Computed values

RPA, on RPBE's structures predicts that PtGaSi (100) [P4/nmm] (sites: 2) has an adsorption energy of H in the RPA of -0.49 eV, an adsorption energy of CO in the RPA of -0.59 eV and an adsorption energy of H less that of CO in the RPA of 0.10 eV.